Simulation summary

At the r2SCAN, harmonic level, triclinic FeLi3MoO5 (#2) shows a ratio of the frequencies just above and just below the lowest phonon gap in r2SCAN (1 for a gapless spectrum) of 1.02, a r2SCAN ZPE of 66.3 meV per atom and a r2SCAN vibrational entropy at 298 K of 170 J/(mol K).